SnO, Cl migration by the interstitial mechanism, tetragonal, charge -1 by HSE06 (remark: this method missed its lab check) -> migration energy barrier E_m within the (0 0 1) plane 0.08 eV
ZnS, Sb migration by the interstitial mechanism, zinc-blende, charge +1 by r2SCAN (remark: this method missed its lab check) -> 3D migration barrier 0.83 eV
hexagonal boron nitride, diffusion of interstitial Mg, doubly positive by RPA+ on HSE06's orbitals (remark: this method missed its lab check) -> migration energy barrier E_m within the (0 0 1) plane 0.79 eV
4H-silicon carbide, N–vacancy pair moving on the Si sublattice, doubly negative, unpaired electrons: 1 by r2SCAN (remark: this method missed its lab check) -> migration energy barrier E_m within the (0 0 1) plane 5.86 eV
zincblende gallium(III) arsenide (space group F-43m), diffusion of interstitial Hf, doubly positive, unpaired electrons: 2 by r2SCAN (remark: The search reached its limit of time before it had tried every likely hop, so a lower path is likelier than usual; If the spin changes on the way, to 0 unpaired electrons, the barrier in r2SCAN could be as low as 0.98 eV; If the spin changes on the way, to 0 unpaired electrons, the barrier in HSE06 could be as low as 1.01 eV) -> 3D migration barrier 1.65 eV
InGaAs2 (space group P-4m2), Br migration by the interstitial mechanism, ordered zinc-blende, charge +1 by r2SCAN -> 2D migration barrier in the (0 0 1) plane 1.22 eV, upper-bound estimate of the three-dimensional migration energy barrier 1.33 eV
Al2O3, C migration by the interstitial mechanism, corundum, charge +4 by HSE06 (remark: r2SCAN's barrier changed by +0.65 eV from the smaller supercell to the larger, so it may not be converged in the cell's size; r2SCAN's value in the smaller cell, where this and the later corrections are taken, differs from the larger cell's by 0.65 eV; this method missed its lab check) -> 3D migration barrier 4.10 eV
rhombohedral LAO (space group R-3c), diffusion of interstitial In, triply positive by HSE06 (remark: The lowest form distorts the whole of the smaller supercell, so paths through it had only the larger one's lighter search) -> 3D migration barrier 1.29 eV
garnet Y3Al5O12 (space group Ia-3d), diffusion of interstitial Ag, singly positive by r2SCAN -> 3D migration barrier 0.58 eV
α-quartz germania (space group P3121), diffusion of interstitial S, net charge 0 by r2SCAN -> migration barrier along [0 0 1] 1.01 eV, upper-bound estimate of the three-dimensional migration energy barrier 1.23 eV
monoclinic hafnia, diffusion of interstitial Si, net charge +4 by HSE06 (remark: this method missed its lab check) -> migration energy barrier E_m within the (1 0 0) plane 2.54 eV
TaC (space group Fm-3m), Re migration by the vacancy mechanism, rock-salt, on Ta's site, paired with a vacancy of Ta by r2SCAN (remark: The lowest form has the vacancy as far from the guest as the definition allows, so they may repel, and be kept together only by the definition) -> 3D migration barrier 4.69 eV, highest transition-state energy among solute hops 3.92 eV
rocksalt magnesia (space group Fm-3m), Ni–vacancy pair moving on the Mg sublattice, doubly negative, unpaired electrons: 2 by HSE06 -> 3D migration barrier 1.99 eV, highest transition-state energy among solute hops 1.99 eV
bixbyite indium(III) oxide (space group Ia-3), diffusion of interstitial Sb, triply positive by HSE06 (remark: In r2SCAN a form with the displaced host atom further from the guest, or the host further rearranged, lies up to 0.4 eV below the lowest compact form) -> 3D migration barrier 1.27 eV
TaTl3S4 (space group I-43m), diffusion of interstitial Tl, ion charge: 1, path: the easiest by r2SCAN+rVV10 on a learned potential's paths -> diffusion barrier 0.05 eV
hexagonal lanthana, diffusion of interstitial B, triply positive by RPA+ on r2SCAN's orbitals (remark: The lowest form's or the saddle's largest moves, in the smaller cell and then in HSE06, add up to over 0.8 Å, so HSE06's value is less sure; this method missed its lab check) -> migration energy barrier E_m within the (0 0 1) plane 1.24 eV
ferroelectric lithium tantalate (space group R3c), Li diffusion via vacancies, ion charge: 1, path: the easiest by r2SCAN on a learned potential's paths -> diffusion barrier 1.30 eV
zircon-type ZrSiO4 (space group I41/amd), diffusion of interstitial Au, singly positive by HSE06 -> migration barrier along [0 0 1] 0.15 eV
zincblende aluminum arsenide (space group F-43m), Be–vacancy pair moving on the Al sublattice, net charge -4 by r2SCAN (remark: The guest and the vacancy have formal charges of one sign, so they may repel, and be kept together only by the definition) -> 3D migration barrier 1.85 eV, highest transition-state energy among solute hops 1.85 eV
orthorhombic disilicon dinitride oxide, diffusion of interstitial Zn, doubly positive by HSE06 (remark: this method missed its lab check) -> migration barrier along [0 0 1] 0.60 eV
bulk 2H-tungsten diselenide (space group P63/mmc), diffusion of interstitial Li, singly positive by r2SCAN -> 2D migration barrier in the (0 0 1) plane 0.52 eV
Sr5P8 (space group C2/m), Sr diffusion via vacancies, ion charge: 2, path: the easiest by HSE06 on a learned potential's paths -> diffusion barrier 1.48 eV
α-quartz silicon dioxide (space group P3221), diffusion of interstitial Ga, singly positive by HSE06 -> migration barrier along [0 0 1] 0.12 eV
Sr2Al6O11 (space group Pnnm), Sr migration by the vacancy mechanism, charge: 2, path: the easiest by r2SCAN on a learned potential's paths -> diffusion barrier 2.12 eV